Calculated properties

HSE06 run on gallium(II) sulfide in P-6m2, hexagonal, As_S defect, on the 2i site with fractional coordinates 2/3, 1/3, 0.15 finished: acceptor ionization energy (1−/0) = 0.55 eV, E_CBM - E(1−/0) = 1.85 eV
r2SCAN+rVV10 run on AgPtH2Cl8 in C2/m, monoclinic finished: heat of formation = -0.63 eV atom⁻¹
GFN1-xTB (tight binding) run on In3AlNP3 in Cm, monoclinic, shear strain of +1.8% between the [001] and [010] directions finished: lowest optical-branch frequency at the BZ center (negative for an imaginary mode) = 42.30 1/cm
r2SCAN run on calcite-type cadmium carbonate finished: r²SCAN-calculated energy gap at 300 K = 2.70 eV
HSE06 run on α-Al2O3 in R-3c, Mg on Al's site next to Zn on Al's site finished: pairing energy (positive if bound) for Fermi energy at the valence band edge = -0.03 eV, pairing energy (positive if bound) for Fermi energy at mid-gap = -0.46 eV, pairing energy (positive if bound) for Fermi energy at the conduction band edge = -0.46 eV, pairing energy (positive if bound) for neutral pair from neutral constituents = 0.42 eV
PET-MAD-S 1.6+D3(BJ) (machine-learned potential) run on GaAl4As4Sb in Imm2, orthorhombic finished: arithmetic mean of the Voigt and Reuss shear moduli = 37.02 GPa, Hill-averaged Young's modulus = 93.44 GPa, Poisson's ratio (Hill) = 0.262, empirical-model Hv = 5.591 GPa, aggregate compressional wave velocity VP = 5.238 km/s, S-wave velocity of the polycrystalline material = 2.975 km/s
r2SCAN run on Mg7Sn in I4/mmm, tetragonal finished: volume-normalized absorption cross section of a small nanosphere in water (400–700 nm) = 7.5 μm²/μm³, volume-normalized absorption cross section of a small nanosphere in water (700–1350 nm) = 2.1 μm²/μm³
r2SCAN+D3(BJ) run on IrOBr in Pmmn finished: heat of formation = -0.42 eV atom⁻¹
r2SCAN+rVV10 run on LaIBrF in R3m, rhombohedral finished: exfoliation energy normalised by in-plane area = 12.2 meV/Å^2, layer exfoliation energy (ΔE_exf) = 48 meV/atom, ΔV_vac across the monolayer = 0.02 eV, vertical distance between the top and bottom atoms of a layer = 4.19 Å
HSE06+D3 run on Tl2SrSe2 in R-3m, rhombohedral finished: heat of formation = -1.16 eV atom⁻¹
r2SCAN with HSE06 band edges run on cubic ZIS in Fd-3m, cubic, Mg_In defect (remark: further charges may be stable) finished: number of unpaired electrons (q = 0) = 1, number of unpaired electrons (q = -1) = 0.00
r2SCAN run on BaRhPt2Ga4 in R-3m finished: second-order elastic constant C11 = 177 GPa, second-order elastic constant C12 = 84.7 GPa, second-order elastic constant C13 = 49.9 GPa, second-order elastic constant C33 = 113 GPa, second-order elastic constant C44 = 37.1 GPa, second-order elastic constant C14 = -24.5 GPa
r2SCAN + SOC run on CdSnSbAs in Cc, electrons (remark: The undoped crystal's own electrons and holes change the coefficient by 10 μV/K or more up to 10¹⁸ per cm³ at 300 K, up to 10¹⁸ at 600 K and up to 10¹⁹ at 900 K, and the second set's often at heavier doping and lower temperature too. Those values hang on the gap, and on giving electrons and holes the same relaxation time. r2SCAN usually makes a gap too narrow. HSE06 gives these bands a gap of 0.09 eV) finished: S at carrier concentration 1e+18 cm⁻³ and T = 300 K = -95 uV/K, S at carrier concentration 1e+19 cm⁻³ and T = 300 K = -38 uV/K
r2SCAN run on AgAl in P42/mmc, tetragonal finished: density of states N(E) averaged over approximately EF ± 0.2 eV = 0.295 states/eV per atom
r2SCAN run on Yb2Au3Sn2 in R-3m, rhombohedral finished: λ at the reflectance dip = 670 nm, dip reflectance = 56 %
r2SCAN run on Ba2Ir3PtSb4 in P-4m2 finished: volume-normalized absorption cross section of a small nanosphere in water (400–700 nm) = 25 μm²/μm³, volume-normalized absorption cross section of a small nanosphere in water (700–1350 nm) = 7.4 μm²/μm³
r2SCAN run on Sr2Cu2Ag in Immm, orthorhombic finished: unscreened free-carrier plasma energy ħω_p = 3.95 eV, unscreened plasma energy (minimum over polarisation directions) = 3.14 eV, ħω of the lowest plasmon = 7.20 eV, −ε1/ε2 at 633 nm = 0.95, solar absorptivity of the opaque material = 34 %, light transmittance τv of a 10 nm layer = 45 %
r2SCAN run on Mg2Pt3Si in R-3m, rhombohedral finished: shear modulus = 73.4 GPa, Young's modulus of elasticity = 192 GPa, Poisson ratio (ν) = 0.31, density = 11.4 g/cm3, bulk modulus of elasticity = 167 GPa, universal elastic anisotropy (AU) = 0.80
r2SCAN+SOC run on Mg3Pd in P63/mmc, hexagonal, (11-20) facet, slab thickness = 4.6 Å (remark: doubtful) finished: density of states N(E) averaged over approximately EF ± 0.2 eV = 0.399 states/eV per atom
r2SCAN run on PtZnIn in P-62m, hexagonal finished: mean Bader basin volume V_Bader of Pt = 22.7 Å³, mean Bader basin volume V_Bader of Zn = 12.8 Å³, mean Bader basin volume V_Bader of In = 17.1 Å³
r2SCAN+rVV10 run on CsCu2PuCl8 in P-3m1, trigonal finished: calculated band gap with SOC = 0.00 eV
r2SCAN with HSE06 band edges run on Sr2ScGaS5 in Cmc21, orthorhombic, N_S defect, Wyckoff position 4a (0, 0.05, 0.64) finished: FWHM at 300 K of the luminescence from electron capture by a centre of charge 0 = 0.49 eV
HSE12 run on Cd3HgS2Se2 in R3m, rhombohedral, (11-20) facet, slab thickness = 10.5 Å (remark: doubtful: it includes the strain energy of another functional's geometry) finished: specific surface energy = 0.31 J m⁻²
r2SCAN run on Y2HfCu4Ge4 in Immm, orthorhombic finished: ε1 at 633 nm = 8.1, imaginary permittivity ε″ at 633 nm = 17
r2SCAN run on AlZr4N3 in P63/mmc, hexagonal, (10-10) facet finished: specific surface energy = 1.78 J m⁻²
r2SCAN with HSE06 band edges run on InGeO3 in P-31m, trigonal, Cl_O defect, in the growth regime where the defect forms most readily finished: formation energy E_f of the defect with charge +1 for a Fermi level at the top of the valence band = -0.89 eV, formation energy E_f of the defect with charge 0 for a Fermi level at the top of the valence band = 1.80 eV, formation energy E_f of the defect with charge -1 for a Fermi level at the top of the valence band = 4.85 eV
r2SCAN+SOC run on MgZrPdAg in F-43m, cubic finished: calculated electronic band gap = 0.00 eV
r2SCAN run on Ta3Ru2Pt in Pmma, orthorhombic finished: cell volume per atom = 16.0 Å³/atom
r2SCAN run on BaYZn2Ge2 in P63/mmc, hexagonal finished: heat of formation = -0.66 eV atom⁻¹
r2SCAN+rVV10 run on orthorhombic Pt3Ge2 (100) covered by hexagonal chromium aluminum carbide (0001) finished: work of separation W_sep = 4.20 J m⁻², minimum distance across the interface d_min = 2.40 Å, contact potential difference V_CPD = -0.382 eV
r2SCAN run on Cu2MgSiSeS3 in Cm, monoclinic (remark: signs depend on the cell's orientation) finished: r42^ion = 0.62 pm/V, r51^ion = -0.44 pm/V, r33^ion = 0.12 pm/V, r13^ion = 0.03 pm/V, r53^ion = -0.07 pm/V, r23^ion = -0.02 pm/V
r2SCAN run on Sc2PdGe2 in P4/mbm, tetragonal finished: mean Bader basin volume V_Bader of Sc = 11.7 Å³, mean Bader basin volume V_Bader of Pd = 23.1 Å³, mean Bader basin volume V_Bader of Ge = 21.4 Å³